Computed values

| Compound | Space group | Method | Result |
|---|---|---|---|
| BaCaTi₂O₆ (barium calcium titanium oxide) | Amm2 | SevenNet-0 (machine-learned potential) | unit cell volume 254.6 Å³; number of formula units Z 2 |
| CdHgAs₄ (cadmium mercury arsenide) | F222 | DFT (r2SCAN) | unit cell volume 617.8 Å³; number of atoms in the cell 24 |
| RbAg4Br7 | Immm | r2SCAN+rVV10 | unit cell volume (Z = 2) 655.7 Å³ |
| CsMgZn3Sb3 | Pmm2 | MACE-MPA-0 (machine-learned potential) | cell volume (8 atoms) 240.7 Å³ |
| Y2AuCd | Fm-3m | DFT (r2SCAN) | unit-cell volume (Z = 4) 390.5 Å³; volume per atom 24.41 Å³ |
| Mg₄CdZnO₆ (magnesium cadmium zinc oxide) | Pm | PBEsol0 | cell volume 179.7 Å³; number of atoms in the cell 12 |
| Ba₃Os₂O₉ (barium osmium oxide) | R3̄m | DFT-PBE | unit cell volume (hexagonal axes, 42 atoms) 595.6 Å³; volume per atom 14.18 Å³ |
| cubic TlBr | Pm3̄m | DFT-PBE | unit-cell volume 66.53 Å³; number of atoms in the cell 2; volume per atom 33.26 Å³ |
| BaSr₄Te₅ (barium strontium telluride) | C2/m | PBEsol+D3 | unit-cell volume 732.1 Å³; number of atoms in the cell 20 |
| CdGeSn₄S₃Se₃ | P2/m | DFT-PBEsol | volume of the unit cell 282.4 Å³; number of atoms in the cell 12; volume per atom 23.53 Å³ |
| SiGe₅P₈ | Pm | PET-OMAD-S (machine-learned potential) | unit cell volume 314.5 Å³; number of atoms in the cell 14 |
| Zr₃Cu₄Ge₂ (zirconium copper germanide) | P6̄2m | MS-B86bl | unit cell volume (9 atoms) 141.7 Å³ |
| Na₂PtCl₆ (sodium platinum chloride) | Fm3̄m | DFT-PBE | volume of the unit cell 924.2 Å³; number of formula units Z 4 |
| La₄Sb₃Bi | I4/mmm | DFT-PBEsol | unit cell volume 543.3 Å³; number of atoms in the cell 16; volume per atom 33.96 Å³ |
| Bi3Sb2Se | Immm | HSE12s+SOC | volume of the conventional unit cell (12 atoms) 371.0 Å³; volume per atom 30.92 Å³ |
| Ag-Au compound Ag₂Au₇ | P3̄1m | DFT (r2SCAN) | unit-cell volume 157.1 Å³; number of formula units Z 1 |